Ni2TaAl (Fm-3m) / DFT (r2SCAN) / E_hull: 13 meV atom⁻¹ / E_coh: 5.69 eV/atom / total density of states (TDOS) at E_F: 0.51 per eV per atom / γ_bare: 4.80 mJ/(mol K²) / density ρ: 10.34 g/cm3 / ΔH_f (incl. SOC): -0.474 eV/atom [measured: Sommerfeld coefficient 10.008 mJ/(mol K²) (Heusler)]
TaNi2Pd (I4/mmm, No. 139) / DFT (r2SCAN) / E_hull: 65 meV atom⁻¹ / E_coh: 5.66 eV/atom / total density of states (TDOS) at E_F: 0.35 per eV per atom / γ_bare: 3.32 mJ/(mol K²) / density ρ: 12.8 g/cm3 / ΔH_f (incl. SOC): -0.326 eV/atom
CoGe2 (I4/mcm, No. 140) / PBEsol+DMFT / linear specific heat coefficient γ: 3.924 mJ/(mol K²)
NiHgGa (P42/mmc) / PBEsol+DMFT / linear specific heat coefficient γ: 2.952 mJ/(mol K²)
MgRh4Zn2Sn (R-3m, No. 166) / DFT (r2SCAN) / E_hull: 11 meV atom⁻¹ / E_coh: 4.27 eV/atom / total density of states (TDOS) at E_F: 0.30 per eV per atom / γ_bare: 5.60 mJ/(mol K²) / density ρ: 9.85 g/cm3 / ΔH_f (incl. SOC): -0.554 eV/atom
TiTa2O6 (C2/m, No. 12) / r2SCAN+U / E_hull: 32 meV atom⁻¹ / total density of states (TDOS) at E_F: 0.25 per eV per atom / γ_bare: 5.22 mJ/(mol K²) / density ρ: 8.00 g/cm3 / ΔH_f (incl. SOC): -3.121 eV/atom
YBi2O4I (P4/mmm) / DFT (r2SCAN) / vibrational entropy S_vib at T = 50 K: 30.4 J/(mol K) / vibrational entropy S_vib at T = 100 K: 80.8 J/(mol K) / vibrational entropy S_vib at T = 200 K: 165.6 J/(mol K) / vibrational entropy S_vib at T = 298 K: 230.4 J/(mol K) / vibrational entropy S_vib at T = 600 K: 358.4 J/(mol K) / vibrational entropy S_vib at T = 1000 K: 457.6 J/(mol K)
Ho(TeO3)Cl (Pnma) / DFT (r2SCAN) / heat capacity at 50 K and constant volume: 37.8 J/(mol K) / heat capacity at 100 K and constant volume: 73.2 J/(mol K) / heat capacity at 200 K and constant volume: 106.2 J/(mol K) / heat capacity at 298 K and constant volume: 122.4 J/(mol K) / heat capacity at 600 K and constant volume: 140.4 J/(mol K) / heat capacity at 1000 K and constant volume: 146.4 J/(mol K)
YNiSi (P4/nmm) / PBEsol+DMFT / linear specific heat coefficient γ: 7.665 mJ/(mol K²)
B2 ZrCo (110) (Pm-3m, No. 221), 13.3 Å film / PBEsol+DMFT (remark: not the ground state) / linear specific heat coefficient γ: 9.596 mJ/(mol K²)
Pd2Au5Al (Pbam) / DFT (r2SCAN) / E_hull: 39 meV atom⁻¹ / E_coh: 3.89 eV/atom / total density of states (TDOS) at E_F: 0.26 per eV per atom / γ_bare: 4.96 mJ/(mol K²) / density ρ: 15.44 g/cm3 / ΔH_f (incl. SOC): -0.285 eV/atom
Sr2Sc2Si2O (I4/mmm, No. 139) / DFT (r2SCAN) / E_hull: 0.0 meV atom⁻¹ / E_coh: 4.86 eV/atom / total density of states (TDOS) at E_F: 0.04 per eV per atom / γ_bare: 0.70 mJ/(mol K²) / density ρ: 3.57 g/cm3
NbV6Ru5 (Cmmm, No. 65) / DFT (r2SCAN) / E_hull: 52 meV atom⁻¹ / E_coh: 5.80 eV/atom / total density of states (TDOS) at E_F: 0.95 per eV per atom / γ_bare: 26.9 mJ/(mol K²) / density ρ: 9.16 g/cm3
NaAcAu2P2 (P-3m1, No. 164) / DFT (r2SCAN) / E_hull: 0.0 meV atom⁻¹ / E_coh: 3.89 eV/atom / total density of states (TDOS) at E_F: 0.07 per eV per atom / γ_bare: 1.02 mJ/(mol K²) / density ρ: 8.80 g/cm3 / ΔH_f (incl. SOC): -0.859 eV/atom
Au9Ca16Fe11Ta64 amorphous alloy / DFT (r2SCAN) (remark: a learned potential made the glass; the alloy has partly unmixed) / vibrational entropy at 300 K: 4.96 k_B per atom / zero-point energy (ZPE): 23.4 meV atom⁻¹
Sc6RuAl3 (P21/m, No. 11) / DFT (r2SCAN) / E_hull: 33 meV atom⁻¹ / E_coh: 4.57 eV/atom / total density of states (TDOS) at E_F: 0.57 per eV per atom / γ_bare: 13.4 mJ/(mol K²) / density ρ: 3.79 g/cm3
NiZnGe (F-43m, No. 216) / DFT (r2SCAN) / E_hull: 49 meV atom⁻¹ / E_coh: 3.50 eV/atom / total density of states (TDOS) at E_F: 0.42 per eV per atom / γ_bare: 2.94 mJ/(mol K²) / density ρ: 7.47 g/cm3
a-Sb0.5Se0.25Te0.25 / r2SCAN+rVV10 (remark: a learned potential made the glass) / vibrational entropy at 300 K: 5.80 k_B per atom / zero-point energy (ZPE): 18.8 meV atom⁻¹
La2Mn3ZnGe4 (P-4m2, No. 115) / DFT (r2SCAN) / E_hull: 0.0 meV atom⁻¹ / E_coh: 4.08 eV/atom / total density of states (TDOS) at E_F: 0.26 per eV per atom / γ_bare: 6.2 mJ/(mol K²) / density ρ: 6.73 g/cm3
TiV2Pd9 (P4/mmm) / DFT (r2SCAN) / E_hull: 2 meV atom⁻¹ / E_coh: 4.65 eV/atom / total density of states (TDOS) at E_F: 0.55 per eV per atom / γ_bare: 15.6 mJ/(mol K²) / density ρ: 10.45 g/cm3
YWN3 (Pm, No. 6) / DFT (r2SCAN) / heat capacity at 50 K and constant volume: 14.5 J/(mol K) / heat capacity at 100 K and constant volume: 38.5 J/(mol K) / heat capacity at 200 K and constant volume: 71.5 J/(mol K) / heat capacity at 298 K and constant volume: 91.0 J/(mol K) / heat capacity at 600 K and constant volume: 113.0 J/(mol K) / heat capacity at 1000 K and constant volume: 120.0 J/(mol K)
Pd3As2 (Ibam, No. 72) / DFT (r2SCAN) / E_hull: 17 meV atom⁻¹ / E_coh: 3.96 eV/atom / total density of states (TDOS) at E_F: 0.38 per eV per atom / γ_bare: 4.50 mJ/(mol K²) / density ρ: 9.33 g/cm3
CaLaMg2In2 (P-3m1, No. 164) / DFT (r2SCAN) / E_hull: 8 meV atom⁻¹ / E_coh: 2.84 eV/atom / total density of states (TDOS) at E_F: 0.46 per eV per atom / γ_bare: 6.54 mJ/(mol K²) / density ρ: 4.54 g/cm3
ScPt2In7 (I4/mmm, No. 139) / DFT (r2SCAN) / E_hull: 40 meV atom⁻¹ / E_coh: 3.70 eV/atom / total density of states (TDOS) at E_F: 0.38 per eV per atom / γ_bare: 9.0 mJ/(mol K²) / density ρ: 9.16 g/cm3 / ΔH_f (incl. SOC): -0.472 eV/atom